Calculated properties

formula & symmetry & case & theory & remark & result \\
\hline
indium gallium zinc oxide (InGaZnO$_4$) & #10 & Al-for-Ga substitution (Al$_{Ga}$), ordered alloy structure & HSE06 & - & net spin moment (charge 0) 0 μB \\
α-quartz SiO2 & P3221 & As on Si's site next to Hf on Si's site & HSE06 & As_Si–Hf_Si(-1) has rearranged away from the named sites; the host may rearrange around As_Si–Hf_Si(-1) & net spin moment (charge -1) 0 μB \\
wurtzite aluminium nitride & - & Zr-for-Al substitution (Zr$_{Al}$) & HSE06 & - & net spin moment (charge +1) 0 μB; net spin moment (charge 0) 1 μB; net spin moment (charge -1) 2 μB \\
hexagonal gallium mononitride & - & complex formed by a Si-for-Ga substitution and a vacancy on the Ga sublattice (Si$_{Ga}$–V$_{Ga}$) & HSE06 & - & net spin moment (charge -1) 1 μB; net spin moment (charge -2) 0 μB \\